Computed values

PET-MAD-S 1.6 (machine-learned potential) run on TlBa2SbO6 (space group Fm-3m) finished: conventional cell volume (40 atoms) = 598.5 Å³
r2SCAN meta-GGA run on AlBiO4 (space group I41md) finished: conventional cell volume (24 atoms) = 269.8 Å³
r2SCAN+rVV10 run on CdBaAsF (space group P4/nmm) finished: conventional cell volume = 183.7 Å³, number of atoms in the cell = 8
DFT (PBE) run on TaN (space group P63/mmc) finished: conventional cell volume = 43.05 Å³, number of atoms in the cell = 4
rev-vdW-DF2 run on Ge3C (space group R3m) finished: conventional cell volume (hexagonal axes, Z = 3) = 217.3 Å³
r2SCAN+rVV10 run on Hf2LaTlS6 (space group Pmn21) finished: conventional cell volume (Z = 2) = 461.6 Å³
r2SCAN+rVV10 run on CrNCl (space group Pmmn) finished: conventional cell volume = 93.48 Å³, number of atoms in the cell = 6
r2SCAN meta-GGA run on ordered InP0.5As0.5 (space group R3m) finished: conventional cell volume (hexagonal axes, 24 atoms) = 650.2 Å³
DFT (PBEsol) run on SnPb3S4 (space group C2/m) finished: conventional cell volume (16 atoms) = 402.5 Å³
SCAN+rVV10 run on ZnCdMgSe3 (space group P63mc) finished: conventional cell volume (Z = 2) = 305.9 Å³
PET-OMat-S (machine-learned potential) run on NbW2O8 (space group Amm2) finished: conventional cell volume = 270.4 Å³, number of atoms in the cell = 22, volume per atom = 12.29 Å³
EAM (force field) run on ZrAg (space group P4/mmm) finished: conventional cell volume = 40.55 Å³, number of formula units Z = 1
HSE06 hybrid DFT run on BaGeF6 (space group R-3) finished: conventional cell volume (hexagonal axes) = 435.1 Å³, number of atoms in the cell = 24
HSE06 hybrid DFT run on YAsO4 (space group I41/amd) finished: conventional cell volume = 257.0 Å³, number of atoms in the cell = 24, volume per atom = 10.71 Å³
r2SCAN meta-GGA run on Zr3Ge (space group I-4) finished: conventional cell volume = 677.1 Å³, number of atoms in the cell = 32, volume per atom = 21.16 Å³
SCAN+rVV10 run on AlTaTi (space group P63/mmc) finished: conventional cell volume = 97.94 Å³, number of atoms in the cell = 6